Compound, Space group, Functional, R(450 nm) [%], R(550 nm) [%], R(633 nm) [%], R(650 nm) [%]
Al2Cu3Sc, "P63/mmc, hexagonal", r2SCAN meta-GGA, 56, 56, 58, 58
Ga3Pd2Ba3, "Cmcm, orthorhombic", r2SCAN meta-GGA, 47, 49, 55, 57
Y2RhIr3Si4, P-4m2, r2SCAN meta-GGA, 43, 51, 54, 54
Ag2SbS3, "Immm, orthorhombic", r2SCAN meta-GGA, 45, 34, 35, 35
GaRh5Hf2B2, "P4/mbm, tetragonal", r2SCAN meta-GGA, 45, 49, 52, 52
Pd7As2Te, "I4/mmm, tetragonal", r2SCAN meta-GGA, 42, 49, 55, 56
In2Au9Sr, "R-3m, rhombohedral", r2SCAN meta-GGA, 58, 56, 59, 62
BiYLaAs, "R3m, rhombohedral", r2SCAN+rVV10, 39, 35, 34, 35
Pt11W3, "Amm2, orthorhombic", r2SCAN meta-GGA, 61, 62, 61, 61
Pd9TaMg2, "P4/mmm, tetragonal", r2SCAN meta-GGA, 58, 66, 64, 64
Ni2PtCu5, I4/mmm, r2SCAN meta-GGA, 58, 61, 65, 65
Rh5NbHf2, "Pbam, orthorhombic", r2SCAN meta-GGA, 51, 51, 53, 53
YB4, P4/mbm, r2SCAN meta-GGA, 34, 32, 38, 40
SrRh6P4, P-6m2, r2SCAN meta-GGA, 54, 50, 51, 51
AuPd2Ti2, "Cmcm, orthorhombic", r2SCAN meta-GGA, 47, 48, 49, 49
Al4NiCoY2, "Amm2, orthorhombic", r2SCAN meta-GGA, 53, 52, 53, 53
IrMnTi2, "P4/mmm, tetragonal", r2SCAN meta-GGA, 62, 62, 62, 61
CaRuRhSi2, I-4m2, r2SCAN meta-GGA, 43, 49, 52, 52
Au6Pd, "R-3m, rhombohedral", r2SCAN meta-GGA, 54, 64, 69, 70
Pt9PdSb2, "P4/mmm, tetragonal", r2SCAN meta-GGA, 61, 60, 61, 63
Ga4Zn3Ag4, "Pmmm, orthorhombic", r2SCAN meta-GGA, 78, 77, 79, 80
Al2FeNb6, "P-62m, hexagonal", r2SCAN meta-GGA, 55, 56, 56, 56
OsRuLa2P2O2, "P-4m2, tetragonal", r2SCAN meta-GGA, 36, 39, 47, 46
Al4AgLaGe2, "R-3m, rhombohedral", r2SCAN meta-GGA, 51, 54, 51, 50
Ni2ZnSe3, "P-3m1, trigonal", r2SCAN meta-GGA, 53, 54, 56, 55
TaHfN, "C2/m, monoclinic", r2SCAN meta-GGA, 48, 51, 53, 54
IrBa3C4, "C2/m, monoclinic", r2SCAN meta-GGA, 34, 36, 35, 35
CuMg3Y, "Cmmm, orthorhombic", r2SCAN meta-GGA, 61, 68, 70, 71
Ca3Mg3In2Ga, P-62m, r2SCAN meta-GGA, 62, 59, 66, 66
AgPt2Y, "P4/mmm, tetragonal", r2SCAN meta-GGA, 59, 57, 60, 61
Zn6LaSr2, "P6/mmm, hexagonal", r2SCAN meta-GGA, 60, 64, 71, 72
NbVC, P3m1, r2SCAN meta-GGA, 54, 55, 54, 54